Simulation summary

Formula; Symmetry; System; Method; Remark; Result
Mn2RuAuSb2; P-4m2; +1% uniaxial strain along [110]; DFT-LDA; -; average volume per atom 19.0 Å^3/atom
Hf₂ZnSrN₄; Cmcm; -; HSE06 + SOC; -; intrinsic electron or hole concentration at 900 K 5e+15 cm⁻³
Mo₂GeAs; P6̄m2; -; Meep, on r²SCAN; -; "dense-line contrast of the mask 93.5 %; reticle-induced offset in best focus between two pitches 5.6 nm"
ZrAu2Zn2; Cmcm; -; r²SCAN; metallic, and in good metals electrons carry most of the heat; "bulk/shear modulus ratio 4.53; longitudinal acoustic velocity 3.79 km s⁻¹; shear sound velocity 1.57 km s⁻¹; Debye-averaged speed of sound 1.77 km s⁻¹; characteristic Debye temperature Θ 205 K; amorphous limit of the lattice thermal conductivity 0.58 W/mK"